DFT results

* SrIrPdSn2 [P4/nmm]: DFT (r2SCAN) unit cell volume 228.7 Å³, number of formula units Z 2, volume per atom 22.87 Å³
* La2Cu4AgSn3 [#115]: DFT (r2SCAN) unit cell volume 209.8 Å³, number of atoms in the cell 10
* Ag2AuNpCl8 [P-1]: r2SCAN+rVV10 unit cell volume (Z = 1) 306.8 Å³
* Ta6ZrSiC4 [P-6m2]: DFT-PBE unit cell volume 165.4 Å³, number of atoms in the cell 12
* Sr2As2O2Te3 [#12]: DFT (r2SCAN) unit cell volume (Z = 2) 463.2 Å³
* perovskite KCoF3: DFT (r2SCAN) unit cell volume (Z = 1) 66.50 Å³, volume per atom 13.30 Å³
* NbAgCu4 [#216]: hybrid DFT (HSE06) unit cell volume (Z = 4) 325.4 Å³, volume per atom 13.56 Å³
* PbSn [I-4m2]: DFT-PBE unit cell volume 123.7 Å³, number of formula units Z 2, volume per atom 30.93 Å³